Computed values

| Crystal | Space group | Method | Remark | Result |
|---|---|---|---|---|
| Hf3TiAu6 | Amm2 | PBEsol | - | unit cell volume 358.2 Å³; number of formula units Z 2 |
| Ba2EuNiTa2O9 | No. 156 | r2SCAN+U | - | cell volume 199.5 Å³; number of atoms in the cell 15; volume per atom 13.30 Å³ |
| ZrSe2S | P21/m | r2SCAN+rVV10 | - | unit cell volume (Z = 2) 182.0 Å³; volume per atom 22.75 Å³ |
| MgZn2As2 | No. 164 | PBEsol | - | unit cell volume (5 atoms) 93.71 Å³ |
| Ti3NbAl4 | No. 5 | MACE-MPA-0 (machine-learned potential) | - | unit cell volume (16 atoms) 262.0 Å³ |
| LuZrReZn | No. 99 | r2SCAN+rVV10 | - | cell volume 75.80 Å³; number of formula units Z 1 |
| Mg2CdZn3O6 | No. 8 | revPBE | - | conventional cell volume (24 atoms) 321.1 Å³ |
| YZr2N3 | No. 164 | PET-OMat-S (machine-learned potential) | - | volume of the conventional unit cell (6 atoms) 77.02 Å³; volume per atom 12.84 Å³ |
| FeNi | No. 166 | PBEsol | - | unit cell volume (hexagonal axes) 64.52 Å³; number of formula units Z 3; volume per atom 10.75 Å³ |
| HfWO5 | No. 2 | r2SCAN+rVV10 | - | cell volume (Z = 2) 179.2 Å³ |
| Al4SnTe4 | No. 82 | r2SCAN+rVV10 | - | conventional cell volume (Z = 2) 557.5 Å³ |
| TiCuAl2 | No. 123 | PET-OMat-S (machine-learned potential) | - | volume of the conventional unit cell 58.82 Å³; number of formula units Z 1 |
| vacancy-ordered double perovskite Rb2WCl6 | No. 225 | TM | - | volume of the unit cell (36 atoms) 937.9 Å³ |
| H2SCl2O4 | No. 8 | r2SCAN+D4 | - | conventional cell volume 260.6 Å³; number of atoms in the cell 18; volume per atom 14.48 Å³ |
| KNaPo | No. 129 | HSE06 | - | volume of the unit cell (6 atoms) 226.4 Å³ |
| Sc2RhIr4AlB2 | No. 127 | r2SCAN | - | unit cell volume (Z = 2) 263.6 Å³; volume per atom 13.18 Å³ |
| Al3P2As | No. 71 | r2SCAN | - | unit cell volume 200.7 Å³; number of formula units Z 2; volume per atom 16.73 Å³ |
| 6H-ZnS | - | PBE | - | unit cell volume (Z = 6) 241.5 Å³; volume per atom 20.13 Å³ |
| full-Heusler TiNi2In | - | PBEsol | - | unit-cell volume 220.4 Å³; number of atoms in the cell 16 |
| Li2MgHgBi2 | No. 115 | PBEsol | - | unit cell volume (6 atoms) 156.8 Å³ |
| ZrNi6Si6 | P6/mmm | GFN1-xTB (tight binding) | - | unit cell volume (13 atoms) 184.5 Å³ |
| Ca7MnTaW7O32 | No. 1 | r2SCAN+U+rVV10 | - | cell volume 599.0 Å³; number of atoms in the cell 48 |
| AlGa2P3 | No. 156 | MACE-MPA-0 (machine-learned potential) | - | unit-cell volume (6 atoms) 125.1 Å³; volume per atom 20.85 Å³ |
| B4AsN3 | P-43m | PBEsol | - | unit cell volume 61.50 Å³; number of atoms in the cell 8; volume per atom 7.688 Å³ |
| Ta3B4 | Immm | r2SCAN-L | - | unit cell volume (14 atoms) 145.1 Å³ |
| CuO | No. 194 | PET-MAD-S 1.6 (machine-learned potential) | - | volume of the conventional unit cell (12 atoms) 147.5 Å³; volume per atom 12.29 Å³ |
| YCoZn4 | No. 216 | r2SCAN | - | conventional cell volume 364.9 Å³; number of atoms in the cell 24 |
| PtTe | R-3m | B3LYP | - | unit cell volume (hexagonal axes) 302.8 Å³; number of atoms in the cell 12 |
| CCl4 | Cmc21 | SevenNet-0+D3(BJ) (machine-learned potential) | doubtful: it relaxed to a cell whose proportions differ from the given one's by over 8% | volume of the unit cell (Z = 4) 525.7 Å³ |
| PbMg5Se6 | No. 12 | LDA | - | cell volume 514.9 Å³; number of formula units Z 2 |
| ZnSc2Ga2O7 | No. 186 | r2SCAN | - | unit-cell volume 267.6 Å³; number of atoms in the cell 24; volume per atom 11.15 Å³ |
| GeGa2Te4 | R-3m | rVV10 | - | unit-cell volume (hexagonal axes, 21 atoms) 600.2 Å³ |